Simulation summary

monoclinic AgSbS$_{16}$F$_{6}$ in C2/c (at 1.5 GPa) was studied in HSE06+D3(BJ), where its computed bandgap energy equals 3.5 eV.
Within r2SCAN+rVV10, monoclinic ZrSe$_{2}$I$_{2}$ in C2/m is found to have a computed bandgap energy of 1.4 eV.
Within HSE06, the (100) surface of V8Ni in I4/mmm (4.3 Å film) is found to have a computed bandgap energy of 0.0 eV.
monoclinic Rb$_{2}$Pt(H$_{2}$O$_{2}$)(CN)$_{4}$ in C2/c was studied in HSE06, where its computed bandgap energy equals 2.6 eV.